Computed values

Calculations on Ga2MnSi3 (space group No. 60) with r2SCAN meta-GGA yield a volume of the unit cell (Z = 4) of 341.3 Å³ and a volume per atom of 14.22 Å³.

With DFT-LDA, we obtain for K2RbCsS2 (space group No. 99) a unit cell volume of 189.8 Å³, a number of formula units Z of 1 and a volume per atom of 31.63 Å³.

With r²SCAN+SOC, we obtain for TaAlGe (space group No. 129) a volume of the conventional unit cell (6 atoms) of 104.8 Å³ and a volume per atom of 17.47 Å³.

Calculations on mixed-valence perovskite AuCsCl3 with DFT (PBEsol) yield a unit-cell volume of 578.4 Å³ and a number of atoms in the cell of 20.

With r2SCAN meta-GGA, we obtain for kononovite (NaMgSO4F) a volume of the conventional unit cell (32 atoms) of 365.4 Å³.

Calculations on Ba2Cu3Se5 (space group Cmmm) with HSE06 hybrid DFT yield a unit cell volume (20 atoms) of 552.4 Å³.

With r2SCAN meta-GGA, we obtain for Ir2Ba4NaKO12 (space group No. 2) a volume of the unit cell of 304.6 Å³ and a number of formula units Z of 1.

With DFT (PBEsol), we obtain for MoVTaP3 (space group No. 8) a volume of the conventional unit cell (12 atoms) of 170.9 Å³.

With r²SCAN+rVV10, we obtain for La2Se3 (space group No. 62) a cell volume V of 560.8 Å³ and a number of formula units Z of 4.

Calculations on GdCsS2 (space group No. 194) with r²SCAN+rVV10 yield a cell volume of 233.8 Å³ and a number of atoms in the cell of 8.

With PET-MAD-S 1.6 (machine-learned potential), we obtain for β-WB a volume of the unit cell of 82.79 Å³ and a number of atoms in the cell of 8.

With BEEF-vdW, we obtain for Al4SnInNi8Y2 (space group No. 12) a unit cell volume of 511.0 Å³ and a number of atoms in the cell of 32.

With DFT (PBEsol), we obtain for AlAgBa2 (space group No. 160) a volume of the conventional unit cell (hexagonal axes, Z = 3) of 479.8 Å³.

With optPBE-vdW, we obtain for IrSF (space group No. 156) a conventional cell volume (3 atoms) of 48.68 Å³ and a volume per atom of 16.23 Å³.

Calculations on AlSb (space group Cmcm) with SG4 yield a unit-cell volume (Z = 4) of 179.6 Å³.

With DFT-LDA, we obtain for Kr (space group Im-3m) a unit cell volume of 77.21 Å³, a number of atoms in the cell of 2 and a volume per atom of 38.61 Å³.

With HSE06 hybrid DFT, we obtain for Ti2CaSrO6 (space group No. 44) a unit cell volume of 230.0 Å³ and a number of formula units Z of 2.

With PET-OMat-S (machine-learned potential), we obtain for In2Au5 (space group No. 66) a unit cell volume of 552.8 Å³ and a number of formula units Z of 4.

Calculations on Si5O25As6 (space group No. 148) with r2SCAN meta-GGA yield a conventional cell volume (hexagonal axes) of 1419 Å³, a number of formula units Z of 3 and a volume per atom of 13.14 Å³.

With r²SCAN+rVV10, we obtain for Zn4AgNi (space group No. 12) a unit cell volume of 161.9 Å³ and a number of atoms in the cell of 12.

With r²SCAN+rVV10, we obtain for AlCu3P2 (space group No. 160) a cell volume V (hexagonal axes, 72 atoms) of 1107 Å³.

With DFT (PBE), we obtain for Pt7CoGeSn3 (space group No. 6) a unit-cell volume (12 atoms) of 201.8 Å³.

With r2SCAN meta-GGA, we obtain for AlZn3CuPt9Ni2 (space group No. 47) a cell volume V (Z = 1) of 223.7 Å³.

With MACE-MPA-0 (machine-learned potential), we obtain for zircon VLuO4 a volume of the unit cell of 317.5 Å³ and a number of atoms in the cell of 24.

With SevenNet-0 (machine-learned potential), we obtain for AgMg2GaS4 (space group I-42m) a volume of the conventional unit cell of 363.1 Å³, a number of formula units Z of 2 and a volume per atom of 22.70 Å³.

Calculations on C7H4N3OTl (space group No. 2) with r²SCAN+rVV10 yield a unit cell volume of 371.8 Å³ and a number of formula units Z of 2.

With r2SCAN meta-GGA, we obtain for Nb2C (space group Pbcn) a unit cell volume of 168.5 Å³ and a number of formula units Z of 4.

With r2SCAN meta-GGA, we obtain for cotunnite HfO2 a unit cell volume of 118.2 Å³, a number of formula units Z of 4 and a volume per atom of 9.850 Å³.

Calculations on GeSi13 (space group No. 160) with r2SCAN meta-GGA yield a volume of the conventional unit cell (hexagonal axes, 42 atoms) of 853.7 Å³ and a volume per atom of 20.33 Å³.

With PET-OMAD-S+D3(BJ) (machine-learned potential), we obtain for RbCsTe2 (space group No. 26) a unit cell volume of 293.9 Å³ and a number of formula units Z of 2.

Calculations on WV4Ti (space group No. 216) with HSEsol yield a volume of the conventional unit cell of 330.0 Å³ and a number of formula units Z of 4.

With r2SCAN meta-GGA, we obtain for AlCoRuTi (space group No. 47) a volume of the conventional unit cell (4 atoms) of 51.90 Å³.